Nd2CoPtO6 (P21/c) by r2SCAN+U → rms vibrational amplitude of Nd in the a direction at 298 K 0.074 Å, root mean square displacement (RMSD) of Nd along the crystallographic b axis at 298 K 0.068 Å, Nd c-axis RMS displacement at 298 K 0.073 Å, rms vibrational amplitude of Co in the a direction at 298 K 0.071 Å, root mean square displacement (RMSD) of Co along the crystallographic b axis at 298 K 0.071 Å, Co c-axis RMS displacement at 298 K 0.071 Å